First-principles data

When Ba4PI4Br [C2/m] is calculated with GGA-PBEsol, the transverse speed of sound in a polycrystal is 1.241 km/s and the elastic Debye temperature is 116.8 K.

We ran EAM (force field) on Ni<sub>2</sub>Pt<sub>2</sub>Pd<sub>2</sub>Fe<sub>3</sub> [No. 8] and found that its transverse speed of sound in a polycrystal is 1.805 km/s and its elastic Debye temperature is 260.9 K.

When GaAl<sub>3</sub>P<sub>2</sub>As<sub>2</sub> [No. 25] is calculated with r²SCAN, the transverse speed of sound in a polycrystal is 3.768 km/s and the elastic Debye temperature is 447.3 K.

When CoTi<sub>2</sub>H<sub>2</sub> [No. 139] is calculated with GGA-PBEsol, the transverse speed of sound in a polycrystal is 3.379 km/s and the elastic Debye temperature is 537.3 K.

We ran MACE-MPA-0 (machine-learned potential) on Pb<sub>3</sub>SnMg<sub>2</sub>As<sub>4</sub> [No. 6] and found that its transverse speed of sound in a polycrystal is 1.478 km/s and its elastic Debye temperature is 164.7 K.

We ran GGA-PBEsol on HfSc<sub>3</sub> [No. 59] and found that its transverse speed of sound in a polycrystal is 2.668 km/s and its elastic Debye temperature is 311.2 K.

When Mn2FeCoNi8 [Fmmm] is calculated with MACE-MPA-0 (machine-learned potential) (remark: not the ground state), the transverse speed of sound in a polycrystal is 3.101 km/s and the elastic Debye temperature is 458.2 K.

We ran PET-OMAD-S (machine-learned potential) on Al<sub>4</sub>CuPtCaSr [No. 5] (ordered variant in C2) and found that its transverse speed of sound in a polycrystal is 2.750 km/s and its elastic Debye temperature is 332.1 K.

We ran GGA-PBEsol on Ni<sub>5</sub>Fe<sub>4</sub> [No. 139] and found that its transverse speed of sound in a polycrystal is 2.920 km/s and its elastic Debye temperature is 441.7 K.

When Cd<sub>4</sub>MgSe<sub>2</sub>Te<sub>3</sub> [No. 8] is calculated with GGA-PBEsol, the transverse speed of sound in a polycrystal is 1.619 km/s and the elastic Debye temperature is 172.0 K.

When Ag3In2GaTe6 [C2] is calculated with GGA-PBEsol, the transverse speed of sound in a polycrystal is 1.545 km/s and the elastic Debye temperature is 163.2 K.

When Sr4Mg2BiAsSb2 [Pm] is calculated with GGA-PBEsol, the transverse speed of sound in a polycrystal is 1.755 km/s and the elastic Debye temperature is 184.1 K.

When RuIr<sub>2</sub>TaSi<sub>2</sub> [No. 107] is calculated with MACE-MPA-0 (machine-learned potential), the transverse speed of sound in a polycrystal is 2.715 km/s and the elastic Debye temperature is 377.6 K.

When AgCuB<sub>2</sub>Se<sub>4</sub> [No. 2] is calculated with GGA-PBEsol, the transverse speed of sound in a polycrystal is 1.872 km/s and the elastic Debye temperature is 232.5 K.

We ran GGA-PBEsol on Al<sub>4</sub>YLa<sub>3</sub>S<sub>12</sub> [No. 6] and found that its transverse speed of sound in a polycrystal is 3.036 km/s and its elastic Debye temperature is 373.6 K.

When WMoTa<sub>4</sub> [No. 65] is calculated with PET-OMat-S (machine-learned potential), the transverse speed of sound in a polycrystal is 1.814 km/s and the elastic Debye temperature is 235.3 K.

When AlAuSeS [No. 2] is calculated with PET-OMat-S (machine-learned potential), the transverse speed of sound in a polycrystal is 2.147 km/s and the elastic Debye temperature is 258.6 K.

We ran HSE on NiCoBaAs<sub>2</sub> [No. 119] (remark: doubtful: it relaxed to a cell whose proportions differ from the given one's by over 8%) and found that its transverse speed of sound in a polycrystal is 2.407 km/s and its elastic Debye temperature is 291.0 K.

We ran GGA-PBEsol on Cd<sub>2</sub>BeS<sub>2</sub>Se [No. 44] and found that its transverse speed of sound in a polycrystal is 2.238 km/s and its elastic Debye temperature is 267.9 K.

We ran PET-OMat-S (machine-learned potential) on Ti6NbVCo8 [I4/mmm] and found that its transverse speed of sound in a polycrystal is 2.886 km/s and its elastic Debye temperature is 406.8 K.

We ran MACE-MPA-0 (machine-learned potential) on Au<sub>3</sub>AgY<sub>4</sub>Te<sub>2</sub> [No. 44] and found that its transverse speed of sound in a polycrystal is 1.600 km/s and its elastic Debye temperature is 178.8 K.

When K<sub>2</sub>Te<sub>5</sub> [No. 12] is calculated with r²SCAN, the transverse speed of sound in a polycrystal is 1.296 km/s and the elastic Debye temperature is 128.3 K.

When Zn<sub>3</sub>MgSe<sub>4</sub> [No. 6] is calculated with HSE, the transverse speed of sound in a polycrystal is 2.296 km/s and the elastic Debye temperature is 265.3 K.

When Zn2CdHg2Se2Te3 [Cm] is calculated with PET-OMAD-S (machine-learned potential), the transverse speed of sound in a polycrystal is 1.579 km/s and the elastic Debye temperature is 171.1 K.